Calculated properties

## MoN4Si2 (space group R3m)
r²SCAN+rVV10 results
unit cell volume (hexagonal axes, Z = 3): 215.9 Å³

## Ag2F6Sn (space group P21/c)
r2SCAN results
unit cell volume: 298.1 Å³
number of formula units Z: 2
volume per atom: 16.56 Å³

## Ag2GaLi (space group Fm-3m)
PBE results
unit cell volume (16 atoms): 259.0 Å³
volume per atom: 16.19 Å³

## Ge2N2O (space group Cmc21)
LDA results
unit cell volume (Z = 4): 272.8 Å³

## CdTe4Zn3 (space group Pm)
PBEsol results
unit cell volume (8 atoms): 234.1 Å³

## Al8As10GaIn (space group Cm)
PBE results
unit cell volume: 964.2 Å³
number of atoms in the cell: 40

## Ga3KO5 (space group R32)
r2SCAN results
unit cell volume (hexagonal axes): 604.8 Å³
number of atoms in the cell: 54

## Ca2Mg3O6Sr (space group C2/m)
SevenNet-l3i5+D3(BJ) (machine-learned potential) results
unit cell volume (Z = 2): 292.6 Å³

## NbTa7 (space group P4/mmm)
r2SCAN results
unit cell volume (8 atoms): 144.8 Å³

## AlB2N3 (space group Cmcm)
rev-vdW-DF2 results
unit cell volume: 251.2 Å³
number of formula units Z: 4

## GaMgN4SbZn (space group Pc)
r2SCAN results
unit cell volume: 202.4 Å³
number of formula units Z: 2

## SeTa2Te2 (space group C2/m)
r²SCAN+rVV10 results
unit cell volume (Z = 4): 497.6 Å³

## stishovite (silica) (space group P42/mnm)
PET-OMat-S (machine-learned potential) results
unit cell volume: 48.30 Å³
number of atoms in the cell: 6
volume per atom: 8.050 Å³

## Ba(OH)2·H2O (space group Pmc21)
PBE results
unit cell volume (Z = 2): 177.8 Å³

## VPd3 (space group Pm-3m)
r²SCAN+rVV10 results
unit cell volume (Z = 1): 57.51 Å³
volume per atom: 14.38 Å³

## Br2FrRa2Sb (space group P63/mmc)
r²SCAN+rVV10 results
unit cell volume (Z = 2): 563.3 Å³